Task: estimate the r2SCAN+rVV10 result for Pb$_3$SnSb$_2$Te$_4$ in #166.
Answer: total magnetic moment 0.00 μB/formula unit

Q: What does DFT-HSE06 give for Sc$_2$SiS in #141?
A: The magnetic moment is 0.00 μB/formula unit.

Q: What does r2SCAN+rVV10 give for ThZnPN in #129?
A: The magnetic moment is 0.00 μB per formula unit.

Task: estimate the r2SCAN+rVV10 result for TaW$_2$Si$_6$ in #21.
Answer: net magnetic moment 0.00 μB/formula unit

Q: What does DFT (LDA) give for rock salt europium monotelluride in #225?
A: The magnetic moment is 6.95 μB/formula unit.

Task: estimate the DFT-r2SCAN result for CaIr in #141.
Answer: net moment per formula unit 0.00 μB

Task: estimate the SCAN result for cubic Mn$_2$RuSn in #216 (remark: other calculations of this phase find no net moment).
Answer: net magnetic moment 8.01 μB/formula unit

Task: estimate the DFT-HSE06 result for Gd$_3$La$_3$Ga$_2$O$_{10}$ in #42 (remark: another spin order may be lower).
Answer: total moment μ$_{tot}$ 21.00 μB per formula unit

Task: estimate the HISS result for Zr$_3$Fe$_2$Ir in #123.
Answer: magnetic moment 2.51 μB/formula unit

Task: estimate the DFT-r2SCAN result for Ti$_3$Sn$_2$B$_4$ in #71.
Answer: magnetic moment 0.00 μB/formula unit

Task: estimate the DFT-r2SCAN result for SrNdSi$_4$ in #119 (remark: 4f moments left out).
Answer: magnetic moment 0.00 μB per formula unit

Q: What does SCAN give for YReFe$_2$Si$_2$ in #65 (remark: another spin order may be lower)?
A: The magnetic moment per formula unit is 3.89 μB.

Task: estimate the rev-vdW-DF2 result for VTe2 in P63mc (remark: doubtful; another spin order may be lower).
Answer: total spin moment per formula unit 0.77 μB

Task: estimate the DFT-r2SCAN result for LaCrSi2 in Cmcm.
Answer: magnetic moment per formula unit 0.00 μB

Q: What does r2SCAN+rVV10 give for PbZn$_2$SnO$_6$ in #148?
A: The magnetic moment per formula unit is 0.00 μB.

Task: estimate the DFT-r2SCAN result for FeCoP$_2$ in #11.
Answer: total moment μ$_{tot}$ 0.00 μB per formula unit

Q: What does DFT-PBEsol give for Mn$_3$Fe$_2$NiAl$_6$ in #65 (remark: another spin order may be lower)?
A: The magnetic moment is 5.92 μB per formula unit.

Q: What does PBE+U give for CsFeRhF$_6$ in #74 (remark: another spin order may be lower)?
A: The net magnetic moment is 4.00 μB per formula unit.

Task: estimate the DFT-r2SCAN result for Cu$_5$AuGa$_2$Al$_4$O$_{12}$ in #10.
Answer: total magnetic moment 0.00 μB/formula unit

Task: estimate the DFT-PBE result for CaFe$_2$Co$_3$ in #191.
Answer: total spin moment per formula unit 9.60 μB

Q: What does DFT-r2SCAN give for Ta$_4$GaSi in #97?
A: The total spin moment is 0.00 μB/formula unit.

Q: What does DFT-r2SCAN give for Na$_2$Ce$_2$CrS$_6$ in #12?
A: The net moment m per formula unit is 4.00 μ_B.

Task: estimate the DFT-HSE06 result for cesium strontium bromide (CsSrBr$_3$) in #127.
Answer: total magnetic moment 0.00 μB per formula unit

Task: estimate the r2SCAN+rVV10 result for TlBa3I7 in Cmcm.
Answer: total moment μ$_{tot}$ 0.00 μB per formula unit

Task: estimate the DFT-r2SCAN result for Sc4Co2Ni in R-3m.
Answer: magnetic moment per formula unit 0.00 μB

Q: What does DFT-r2SCAN give for Ba$_6$Ru$_2$NH$_{12}$F in #128?
A: The net moment is 0.00 μB/formula unit.

Q: What does LDA (VWN) give for MnCoPt$_6$ in #123 (remark: other calculations of this phase find no net moment)?
A: The magnetic moment is 7.13 μB per formula unit.

Task: estimate the r2SCAN+rVV10 result for CsBe11Hf12VTe12 in Cm.
Answer: total spin moment 0.00 μB/formula unit

Q: What does r2SCAN+rVV10 give for Cr2Se3 in Pbcn?
A: The magnetic moment per formula unit is 6.0 μB.

Task: estimate the DFT-r2SCAN result for Sm4LuAg8In3 in Pm-3m (remark: 4f moments left out).
Answer: total magnetic moment per formula unit 0.00 μB

Task: estimate the DFT-r2SCAN result for Cs$_2$Cr$_2$O$_7$ in #12.
Answer: magnetic moment 0.00 μB per formula unit

Q: What does r2SCAN+rVV10 give for SrSnSe2 in P4/mmm?
A: The magnetic moment is 0.00 μB per formula unit.